Calculated properties

HSE06 run on L12 TiAl3 (space group Pm-3m), +3% shear strain between [110] and [001] finished: lowest zone-center optical phonon frequency (negative if imaginary) = 263.6 cm^-1
HSE06 run on BaAuIn (space group P-6m2, #187) finished: lowest zone-center optical phonon frequency (negative if imaginary) = 67.27 cm^-1
r²SCAN+D3(BJ) run on RaGa2Br6 (space group R3) finished: lowest zone-center optical phonon frequency (negative if imaginary) = 23.11 cm^-1
LDA run on KGaPH (space group P3m1) finished: lowest zone-center optical phonon frequency (negative if imaginary) = 115.9 cm^-1, direction-averaged optical dielectric constant = 6.796, polarization-averaged long-wavelength refractive index = 2.607, optical anisotropy Δn (n_e − n_o) = -0.553
r2SCAN run on ZrBiSe (space group Immm, #71), constrained to the ZrSbSe lattice finished: lowest zone-center optical phonon frequency (negative if imaginary) = 45.49 cm^-1
PET-OMat-S (machine-learned potential) run on SrSbAs (space group Cmcm, #63) finished: lowest zone-center optical phonon frequency (negative if imaginary) = -85.07 cm^-1
PBEsol run on LiYRhAs (space group F-43m, #216), constrained to the LiYRhSb lattice finished: lowest zone-center optical phonon frequency (negative if imaginary) = 84.74 cm^-1
PBEsol run on CaRhAl5 (space group P4/mmm, #123) finished: lowest zone-center optical phonon frequency (negative if imaginary) = 143.0 cm^-1, basal-plane resistivity due to electron-phonon scattering at 300 K = 12.86 uOhm cm, c-axis electron-phonon resistivity at 300 K = 20.86 uOhm cm, e-ph coupling constant = 0.317, 300 K electron mean free path = 11.24 nm